Q: What does HSE06 give for the Mg-Pt-Bi compound Mg10PtBi4 (I4/m, no. 87)?
A: The computed band gap is 0.61 eV.